First-principles data

r2SCAN+D3(BJ) run on Ti2SSe2Te (space group Pm) finished: unit cell volume = 136.8 Å³, number of formula units Z = 1